Computed values

At the r²SCAN+U level, Cu3MgNi4O12 (space group Im-3, #204) shows a ⟨V_Bader⟩(Cu) of 8.5 Å³, a ⟨V_Bader⟩(Mg) of 5.5 Å³, a ⟨V_Bader⟩(Ni) of 6.9 Å³ and a ⟨V_Bader⟩(O) of 10.1 Å³.

According to r²SCAN+rVV10, Ca2GaBr (space group P21/m) has a ⟨V_Bader⟩(Ca) of 15.9 Å³, a ⟨V_Bader⟩(Ga) of 37.8 Å³ and a ⟨V_Bader⟩(Br) of 38.0 Å³.

According to r²SCAN+rVV10, Tl3Mn2ZrSe6 (space group C2/m, #12) has a ⟨V_Bader⟩(Tl) of 28.0 Å³, a ⟨V_Bader⟩(Mn) of 12.2 Å³, a ⟨V_Bader⟩(Zr) of 13.7 Å³ and a ⟨V_Bader⟩(Se) of 29.1 Å³.

According to r²SCAN+rVV10, CdBeTe2 (space group Pmc21, #26) has a ⟨V_Bader⟩(Cd) of 23.5 Å³, a ⟨V_Bader⟩(Be) of 3.2 Å³ and a ⟨V_Bader⟩(Te) of 42.6 Å³.

At the DFT-r2SCAN level, Nb6VFe (space group I4/mmm) shows a ⟨V_Bader⟩(Nb) of 17.3 Å³, a ⟨V_Bader⟩(V) of 13.3 Å³ and a ⟨V_Bader⟩(Fe) of 16.1 Å³.

At the DFT-r2SCAN level, TaRh2Pt3 (space group Fddd, #70) shows a ⟨V_Bader⟩(Ta) of 11.9 Å³, a ⟨V_Bader⟩(Rh) of 14.2 Å³ and a ⟨V_Bader⟩(Pt) of 16.6 Å³.

According to DFT-r2SCAN, Fe2Rh4Ir3 (space group C2/m, #12) has a ⟨V_Bader⟩(Fe) of 9.6 Å³, a ⟨V_Bader⟩(Rh) of 14.0 Å³ and a ⟨V_Bader⟩(Ir) of 15.8 Å³.

According to DFT-r2SCAN, Na3Mg2H7 (space group I4/mmm) has a ⟨V_Bader⟩(Na) of 9.8 Å³, a ⟨V_Bader⟩(Mg) of 5.6 Å³ and a ⟨V_Bader⟩(H) of 14.5 Å³.

At the r²SCAN+U+rVV10 level, RbTlFeCl4 (space group P-1, #2) shows a ⟨V_Bader⟩(Rb) of 27.2 Å³, a ⟨V_Bader⟩(Tl) of 32.2 Å³, a ⟨V_Bader⟩(Fe) of 13.1 Å³ and a ⟨V_Bader⟩(Cl) of 32.8 Å³.

According to r²SCAN+rVV10, C6H7N3 (space group P21/c) has a ⟨V_Bader⟩(C) of 9.3 Å³, a ⟨V_Bader⟩(H) of 6.1 Å³ and a ⟨V_Bader⟩(N) of 18.4 Å³.

According to DFT-r2SCAN, CuGaCrSe4 (space group P4122, #91) has a ⟨V_Bader⟩(Cu) of 15.0 Å³, a ⟨V_Bader⟩(Ga) of 12.0 Å³, a ⟨V_Bader⟩(Cr) of 10.6 Å³ and a ⟨V_Bader⟩(Se) of 26.6 Å³.

According to DFT-r2SCAN, Ca2Pt7 (space group R-3m, #166) has a ⟨V_Bader⟩(Ca) of 12.9 Å³ and a ⟨V_Bader⟩(Pt) of 19.8 Å³.

At the DFT-r2SCAN level, La2Au6Al3 (space group R-3c, #167) shows a ⟨V_Bader⟩(La) of 21.4 Å³, a ⟨V_Bader⟩(Au) of 25.6 Å³ and a ⟨V_Bader⟩(Al) of 8.6 Å³.

At the DFT-r2SCAN level, Eu2CdTl (space group Fm-3m) shows a ⟨V_Bader⟩(Eu) of 23.4 Å³, a ⟨V_Bader⟩(Cd) of 34.9 Å³ and a ⟨V_Bader⟩(Tl) of 39.9 Å³.

According to DFT-r2SCAN, BaEuAg2S2F2 (space group P4mm, #99) has a ⟨V_Bader⟩(Ag) of 18.6 Å³, a ⟨V_Bader⟩(Ba) of 23.6 Å³, a ⟨V_Bader⟩(Eu) of 18.8 Å³, a ⟨V_Bader⟩(S) of 25.4 Å³ and a ⟨V_Bader⟩(F) of 13.8 Å³.

According to r²SCAN+rVV10, Tl2PbHfSe4 (space group C2/c, #15) has a ⟨V_Bader⟩(Tl) of 30.1 Å³, a ⟨V_Bader⟩(Pb) of 25.1 Å³, a ⟨V_Bader⟩(Hf) of 13.7 Å³ and a ⟨V_Bader⟩(Se) of 31.2 Å³.

According to DFT-r2SCAN, Fe3Co4 (space group R-3m, #166) has a ⟨V_Bader⟩(Fe) of 11.0 Å³ and a ⟨V_Bader⟩(Co) of 11.5 Å³.

At the DFT-r2SCAN level, RuIrPd (space group P3m1, #156) shows a ⟨V_Bader⟩(Ru) of 13.2 Å³, a ⟨V_Bader⟩(Ir) of 15.0 Å³ and a ⟨V_Bader⟩(Pd) of 14.4 Å³.

According to DFT-r2SCAN, AgRh2Se4 (space group Fd-3m, #227) has a ⟨V_Bader⟩(Ag) of 23.0 Å³, a ⟨V_Bader⟩(Rh) of 15.8 Å³ and a ⟨V_Bader⟩(Se) of 23.4 Å³.

According to DFT-r2SCAN, NiAs-type CoS (space group P63/mmc) has a ⟨V_Bader⟩(Co) of 9.5 Å³ and a ⟨V_Bader⟩(S) of 16.7 Å³.

At the r²SCAN+rVV10 level, Na3La2NpSe6 (space group C2/m, #12) shows a ⟨V_Bader⟩(Na) of 9.8 Å³, a ⟨V_Bader⟩(La) of 21.9 Å³, a ⟨V_Bader⟩(Np) of 22.2 Å³ and a ⟨V_Bader⟩(Se) of 39.2 Å³.

At the DFT-r2SCAN level, TiSi2O6 (space group Pbca, #61) shows a ⟨V_Bader⟩(Ti) of 8.3 Å³, a ⟨V_Bader⟩(Si) of 2.8 Å³ and a ⟨V_Bader⟩(O) of 18.7 Å³.

According to DFT-r2SCAN, Ca4GeSb (space group P4/mmm, #123) has a ⟨V_Bader⟩(Ca) of 17.3 Å³, a ⟨V_Bader⟩(Ge) of 59.9 Å³ and a ⟨V_Bader⟩(Sb) of 63.2 Å³.

According to r²SCAN+rVV10, Ba2CaPd3Bi4 (space group P-4m2, #115) has a ⟨V_Bader⟩(Ba) of 28.4 Å³, a ⟨V_Bader⟩(Ca) of 14.8 Å³, a ⟨V_Bader⟩(Pd) of 25.7 Å³ and a ⟨V_Bader⟩(Bi) of 33.4 Å³.

According to r²SCAN+U, CuMoO4 (space group Cmcm) has a ⟨V_Bader⟩(Cu) of 9.1 Å³, a ⟨V_Bader⟩(Mo) of 10.9 Å³ and a ⟨V_Bader⟩(O) of 14.2 Å³.

According to r²SCAN+rVV10, Rb2CaEuBi2 (space group P-4m2) has a ⟨V_Bader⟩(Rb) of 35.5 Å³, a ⟨V_Bader⟩(Ca) of 17.8 Å³, a ⟨V_Bader⟩(Eu) of 26.2 Å³ and a ⟨V_Bader⟩(Bi) of 72.1 Å³.

At the r²SCAN+rVV10 level, PSe (space group C2/m) shows a ⟨V_Bader⟩(P) of 20.5 Å³ and a ⟨V_Bader⟩(Se) of 29.6 Å³.

According to r²SCAN+rVV10, Tl2Sn3I8 (space group C2/m, #12) has a ⟨V_Bader⟩(Tl) of 34.2 Å³, a ⟨V_Bader⟩(Sn) of 25.3 Å³ and a ⟨V_Bader⟩(I) of 50.2 Å³.

According to DFT-r2SCAN, alpha-vanadium hemicarbide has a ⟨V_Bader⟩(V) of 10.6 Å³ and a ⟨V_Bader⟩(C) of 11.2 Å³.

At the DFT-r2SCAN level, Zr3NiPt2ZnAl2 (space group Amm2) shows a ⟨V_Bader⟩(Zr) of 13.7 Å³, a ⟨V_Bader⟩(Ni) of 22.2 Å³, a ⟨V_Bader⟩(Pt) of 27.6 Å³, a ⟨V_Bader⟩(Zn) of 15.4 Å³ and a ⟨V_Bader⟩(Al) of 9.6 Å³.

According to DFT-r2SCAN, Sr3Mg3Ag8 (space group Immm, #71) has a ⟨V_Bader⟩(Sr) of 20.2 Å³, a ⟨V_Bader⟩(Mg) of 10.7 Å³ and a ⟨V_Bader⟩(Ag) of 29.7 Å³.

At the DFT-r2SCAN level, La2CuAg (space group Amm2) shows a ⟨V_Bader⟩(La) of 26.9 Å³, a ⟨V_Bader⟩(Cu) of 25.4 Å³ and a ⟨V_Bader⟩(Ag) of 28.8 Å³.